First-principles data

At the r2SCAN+D3(BJ) level, monoclinic Hf₂ZrTiS₄Se₄ (C2/m, no. 12) shows a volume per atom of 23 Å³/atom.
According to DFT (PBEsol), tetragonal WZnAl₂ (I4̄m2, no. 119) (+2% biaxial strain in the (001) plane) has a volume per atom of 15 Å³/atom.
At the DFT (PBEsol) level, tetragonal W₂Au₃Zn (P4/mmm, no. 123) shows a volume per atom of 16 Å³/atom.
According to r2SCAN+rVV10, monoclinic Ce₃TcI₃ (P2₁/m, no. 11) has a volume per atom of 35 Å³/atom.
At the vdW-DF3-opt1 level, monoclinic Cu₂CaSiS₃Se (Cm, no. 8) shows a volume per atom of 20 Å³/atom.
At the PET-OMat-S (machine-learned potential) level, orthorhombic Au₂Pd₂SnBi (Cmcm, no. 63) shows a volume per atom of 21 Å³/atom.
According to DFT (r2SCAN), tetragonal ZrTiCo (P4/nmm, no. 129) has a volume per atom of 17 Å³/atom.
At the DFT-LDA level, BaPt2P (I41/amd) (+3% biaxial strain in the (110) plane) shows a volume per atom of 26 Å³/atom.